At the DFT (r2SCAN) level, orthorhombic Y$_{3}$Au$_{4}$Zn$_{2}$ [Amm2] shows an ε$_{2}$ at 0.5 eV excluding the intraband (Drude) term of 94, an ε$_{2}$ at 0.75 eV excluding the intraband (Drude) term of 44, an ε$_{2}$ at 1 eV excluding the intraband (Drude) term of 32, an ε$_{2}$ at 1.25 eV excluding the intraband (Drude) term of 21, an ε$_{2}$ at 1.5 eV excluding the intraband (Drude) term of 16 and an ε$_{2}$ at 2 eV excluding the intraband (Drude) term of 16. According to DFT (r2SCAN), MoRh2Pt [Ama2] has an ε$_{2}$ at 0.5 eV excluding the intraband (Drude) term of 111, an ε$_{2}$ at 0.75 eV excluding the intraband (Drude) term of 63, an ε$_{2}$ at 1 eV excluding the intraband (Drude) term of 55, an ε$_{2}$ at 1.25 eV excluding the intraband (Drude) term of 49, an ε$_{2}$ at 1.5 eV excluding the intraband (Drude) term of 47 and an ε$_{2}$ at 2 eV excluding the intraband (Drude) term of 50. According to DFT (r2SCAN), tetragonal HfZr$_{2}$Pt [P4/mmm] has an ε$_{2}$ at 0.5 eV excluding the intraband (Drude) term of 74, an ε$_{2}$ at 0.75 eV excluding the intraband (Drude) term of 57, an ε$_{2}$ at 1 eV excluding the intraband (Drude) term of 39, an ε$_{2}$ at 1.25 eV excluding the intraband (Drude) term of 35, an ε$_{2}$ at 1.5 eV excluding the intraband (Drude) term of 34 and an ε$_{2}$ at 2 eV excluding the intraband (Drude) term of 26. At the DFT (r2SCAN) level, orthorhombic RhGa$_{2}$ [Pnma] shows an ε$_{2}$ at 3 eV excluding the intraband (Drude) term of 18 and an ε$_{2}$ at 5 eV excluding the intraband (Drude) term of 13. According to DFT (r2SCAN), rhombohedral Bi$_{6}$O$_{8}$F [R$\bar{3}$] has an ε$_{2}$ at 0.5 eV excluding the intraband (Drude) term of 6.9, an ε$_{2}$ at 0.75 eV excluding the intraband (Drude) term of 2.1, an ε$_{2}$ at 1 eV excluding the intraband (Drude) term of 1.6, an ε$_{2}$ at 1.25 eV excluding the intraband (Drude) term of 1.2, an ε$_{2}$ at 1.5 eV excluding the intraband (Drude) term of 1.4 and an ε$_{2}$ at 2 eV excluding the intraband (Drude) term of 0.50. According to r2SCAN+rVV10, trigonal Pb$_{2}$As$_{2}$Po$_{5}$ [P$\bar{3}$m1] has an ε$_{2}$ at 0.5 eV excluding the intraband (Drude) term of 24, an ε$_{2}$ at 0.75 eV excluding the intraband (Drude) term of 62, an ε$_{2}$ at 1 eV excluding the intraband (Drude) term of 130, an ε$_{2}$ at 1.25 eV excluding the intraband (Drude) term of 164, an ε$_{2}$ at 1.5 eV excluding the intraband (Drude) term of 92 and an ε$_{2}$ at 2 eV excluding the intraband (Drude) term of 25. At the DFT (r2SCAN) level, L12 LuAl$_{3}$ shows an ε$_{2}$ at 0.5 eV excluding the intraband (Drude) term of 4.5, an ε$_{2}$ at 0.75 eV excluding the intraband (Drude) term of 6.9, an ε$_{2}$ at 1 eV excluding the intraband (Drude) term of 12, an ε$_{2}$ at 1.25 eV excluding the intraband (Drude) term of 16, an ε$_{2}$ at 1.5 eV excluding the intraband (Drude) term of 16 and an ε$_{2}$ at 2 eV excluding the intraband (Drude) term of 34. According to DFT (r2SCAN), tetragonal Sc$_{3}$Au$_{2}$In [P4/mmm] has an ε$_{2}$ at 0.5 eV excluding the intraband (Drude) term of 52, an ε$_{2}$ at 0.75 eV excluding the intraband (Drude) term of 27, an ε$_{2}$ at 1 eV excluding the intraband (Drude) term of 20, an ε$_{2}$ at 1.25 eV excluding the intraband (Drude) term of 18, an ε$_{2}$ at 1.5 eV excluding the intraband (Drude) term of 16 and an ε$_{2}$ at 2 eV excluding the intraband (Drude) term of 13. At the DFT (r2SCAN) level, LuGe2 [Cmcm] shows an ε$_{2}$ at 3 eV excluding the intraband (Drude) term of 12 and an ε$_{2}$ at 5 eV excluding the intraband (Drude) term of 11. According to DFT (r2SCAN), Ti4AuSbN2 [P-6m2] has an ε$_{2}$ at 0.5 eV excluding the intraband (Drude) term of 74, an ε$_{2}$ at 0.75 eV excluding the intraband (Drude) term of 57, an ε$_{2}$ at 1 eV excluding the intraband (Drude) term of 49, an ε$_{2}$ at 1.25 eV excluding the intraband (Drude) term of 28, an ε$_{2}$ at 1.5 eV excluding the intraband (Drude) term of 28 and an ε$_{2}$ at 2 eV excluding the intraband (Drude) term of 25. At the DFT (r2SCAN) level, Pd12AlBi3 [P4/mmm] shows an ε$_{2}$ at 3 eV excluding the intraband (Drude) term of 12 and an ε$_{2}$ at 5 eV excluding the intraband (Drude) term of 7.0. According to DFT (r2SCAN), cubic V$_{6}$MnGe [Pm$\bar{3}$] has an ε$_{2}$ at 0.5 eV excluding the intraband (Drude) term of 95, an ε$_{2}$ at 0.75 eV excluding the intraband (Drude) term of 84, an ε$_{2}$ at 1 eV excluding the intraband (Drude) term of 66, an ε$_{2}$ at 1.25 eV excluding the intraband (Drude) term of 57, an ε$_{2}$ at 1.5 eV excluding the intraband (Drude) term of 50 and an ε$_{2}$ at 2 eV excluding the intraband (Drude) term of 29.